Calculated properties

Q: What does r2SCAN+rVV10 give for AuIn2AsTe2 (C222)?
A: The unit-cell volume is 756.5 Å³, the number of formula units Z is 4 and the volume per atom is 31.52 Å³.

Task: estimate the PBEsol result for rhodium cobalt silicide (Rh2CoSi) (I4/mmm).
Answer: cell volume V (8 atoms) 98.41 Å³

Q: What does vdW-DF-C09 give for L-Mg2NF?
A: The cell volume V (16 atoms) is 177.9 Å³ and the volume per atom is 11.12 Å³.

Q: What does PBEsol give for scandium yttrium nitride (Sc5YN6) (C2/m)?
A: The volume of the unit cell (24 atoms) is 280.6 Å³.

Task: estimate the r2SCAN0 result for monoclinic lithium metazirconate.
Answer: unit cell volume 239.3 Å³ and number of formula units Z 4

Q: What does r2SCAN give for Ga6N3PAs2 (P3m1)?
A: The volume of the unit cell is 391.8 Å³ and the number of atoms in the cell is 24.

Task: estimate the MACE-MPA-0 (machine-learned potential) result for MgPd5As (P4/mmm).
Answer: volume of the unit cell (Z = 1) 113.0 Å³

Q: What does PET-OMat-S (machine-learned potential) give for Ti3Cu2 intermetallic (I4/mmm)?
A: The unit cell volume (10 atoms) is 149.3 Å³.